Calculated properties

rhombohedral NiBaBr6 in No. 166 was studied in GGA-PBEsol, where its cell volume (hexagonal axes) equals 657.8 Å³, its number of atoms in the cell equals 24 and its volume per atom equals 27.41 Å³.

rhombohedral TlAs in No. 166 was studied in r²SCAN, where its cell volume V (hexagonal axes) equals 321.2 Å³ and its number of formula units Z equals 6.

monoclinic Li3Al2P3O12 in No. 5 was studied in r²SCAN, where its volume of the conventional unit cell equals 487.6 Å³ and its number of atoms in the cell equals 40.

Within r²SCAN, tetragonal TiZr2ScO in No. 123 is found to have a conventional cell volume of 88.85 Å³ and a number of atoms in the cell of 5.

orthorhombic Pt2Pd3RuSi3 in No. 38 was studied in BEEF-vdW, where its cell volume (Z = 2) equals 265.6 Å³.

Within HSE, tetragonal SnGe2Si in No. 122 is found to have a unit cell volume (16 atoms) of 394.6 Å³ and a volume per atom of 24.66 Å³.

tetragonal Fe3Mn5As4 in No. 111 was studied in GGA-PBE, where its unit-cell volume equals 162.8 Å³, its number of formula units Z equals 1 and its volume per atom equals 13.57 Å³.

Within MACE-MPA-0 (machine-learned potential), tetragonal NbScSr2O6 in No. 123 is found to have a unit cell volume (Z = 1) of 138.2 Å³.